| formula | symmetry | case | method | result |
|---|---|---|---|---|
| W3Cr3C2N4 | P3m1 | - | DFT (r2SCAN) | density of states within about 0.4 eV of the Fermi level 0.506 states/eV per atom; spin polarisation near the Fermi level 36.77 %; largest spin moment on one atom 2.631 μB |
| NiCo3Si8 | Cmmm | -1.6% biaxial strain in the (001) plane | DFT (LDA) | density of states within about 0.4 eV of the Fermi level 0.268 states/eV per atom; energy relative to the unstrained cell 6.941 meV/atom; mean in-plane stress, positive in tension -5.840 GPa |